First-principles data

Formula  Symmetry  Case  Theory  Result
Al$_3$CuHf$_5$  P6$_3$/mcm  -  r2SCAN  largest atomic moment 0.10 μB; magnetisation 0.03 T; size of the spin polarisation at Fermi level 4 %
CuGa(Te$_{1-x}$S$_x$)$_2$ (x = 0.104)  I$\bar{4}$2d  configurationally random alloy  r²SCAN+rVV10  mixing energy 17.1 meV/atom; interaction parameter 0.367 eV per shared site; density 5.91 g/cm³; volume above Vegard's law 0.0 %